Simulation summary

* UCoGe in P63/mmc: PBEsol volume of the unit cell (Z = 2) 94.23 Å³
* In2B2P3As in P-4m2, no. 115: HSE06 unit cell volume 146.0 Å³, number of atoms in the cell 8, volume per atom 18.25 Å³
* WCsN2F in P4/mmm, no. 123: PET-MAD-S 1.6 (machine-learned potential) unit cell volume (5 atoms) 71.81 Å³
* AuPt4Ti5 in P4/mmm, no. 123: HSE06 unit cell volume (Z = 1) 154.1 Å³, volume per atom 15.41 Å³